DFT results

tantalum mononitride (TaN) (Pm-3m)
functional: DFT-r2SCAN
unit cell volume (6 atoms): 75.68 Å³

ScNi₄Co (F-43m)
functional: OFR2
unit cell volume (Z = 4): 290.0 Å³

RuCuAl₄ (P2₁/m)
functional: DFT-PBEsol
unit cell volume (Z = 2): 190.9 Å³

alpha-iron disilicide
functional: RPBE
unit cell volume: 38.51 Å³
number of atoms in the cell: 3

FrNaHgTe₂ (Cmme)
functional: r²SCAN+rVV10
unit cell volume (20 atoms): 789.4 Å³

NbV₂S (I-42m)
functional: DFT-r2SCAN
unit cell volume (Z = 8): 444.5 Å³

Ca₅Bi₃ (P6₃/mcm)
functional: r²SCAN+rVV10
unit cell volume (16 atoms): 512.2 Å³

rock-salt CaSe (Fm-3m)
functional: r²SCAN+D3(BJ)
unit cell volume (Z = 4): 206.0 Å³

ZrPdSn (F-43m)
functional: DFT-PBEsol
unit cell volume: 250.9 Å³
number of formula units Z: 4

ScCu₄B (R3m)
functional: DFT-r2SCAN
unit cell volume (hexagonal axes, Z = 3): 212.8 Å³

V₂Pt₃Pd (Pmm2)
functional: DFT-r2SCAN
unit cell volume: 85.94 Å³
number of formula units Z: 1
volume per atom: 14.32 Å³

B2 cobalt aluminide
functional: DFT (LDA)
unit cell volume (Z = 1): 21.67 Å³

iron(III) tantalate (FeTaO₄) (Cmm2)
functional: PET-OMat-S (machine-learned potential)
remark: not the ground state
unit cell volume: 413.5 Å³
number of formula units Z: 6
volume per atom: 11.48 Å³

strontium hexaboride (SrB₆) (Pm-3m)
functional: PET-OMAD-S (machine-learned potential)
unit cell volume: 72.74 Å³
number of formula units Z: 1

Y₃SeS₂ (P-3m1)
functional: r²SCAN+SOC
unit cell volume: 132.1 Å³
number of formula units Z: 1
volume per atom: 22.01 Å³

MnZn (Pm-3m)
functional: rSCAN
remark: doubtful
unit cell volume: 28.75 Å³
number of atoms in the cell: 2
volume per atom: 14.38 Å³

VSi2 (I4/mmm)
functional: DFT (LDA)
unit cell volume (Z = 2): 74.06 Å³

MnFe2Ge2 (Pmma)
functional: DFT-r2SCAN
unit cell volume (10 atoms): 140.8 Å³

PbGe (F-43m)
functional: rev-vdW-DF2
unit cell volume (Z = 4): 271.0 Å³

Sn₄S₅TeSe₂ (Cm)
functional: DFT-PBE
unit cell volume: 641.8 Å³
number of atoms in the cell: 24
volume per atom: 26.74 Å³

CrFeCo3Cu3 (P-4m2)
functional: DFT-PBEsol
unit cell volume (Z = 1): 86.69 Å³

Pb₁₁Bi (Pmm2)
functional: PET-MAD-S 1.6 (machine-learned potential)
unit cell volume: 377.1 Å³
number of atoms in the cell: 12

tellurium tetrachloride (TeCl₄) (C2/c)
functional: r²SCAN-L
unit cell volume (Z = 16): 2479 Å³

Er₂TiS₅ (C2/c)
functional: r²SCAN+rVV10
unit cell volume: 632.3 Å³
number of atoms in the cell: 32

Rb₂MgNiCl₆ (P-3m1)
functional: r²SCAN+rVV10
unit cell volume (10 atoms): 247.5 Å³
volume per atom: 24.75 Å³

Tl2UBr2Cl4 (C2/m)
functional: r²SCAN+U
unit cell volume (18 atoms): 598.0 Å³

Pt₃PdNi₄ (Pmm2)
functional: DFT-PBEsol
unit cell volume (8 atoms): 102.8 Å³

Ag₄In₄TeSe₇ (P1)
functional: DFT-PBEsol
unit cell volume: 449.8 Å³
number of formula units Z: 1

indium(I) bromide (InBr) (Cmcm)
functional: DFT-r2SCAN
unit cell volume (8 atoms): 260.5 Å³
volume per atom: 32.56 Å³

K6Ag6BrF23 (Cm)
functional: DFT-r2SCAN
unit cell volume (72 atoms): 1246 Å³

BiV2O6 (P-1)
functional: r²SCAN+U
unit cell volume: 224.5 Å³
number of atoms in the cell: 18

Ga₂AlBAs₄ (P3m1)
functional: r²SCAN+D3(BJ)
unit cell volume: 162.0 Å³
number of atoms in the cell: 8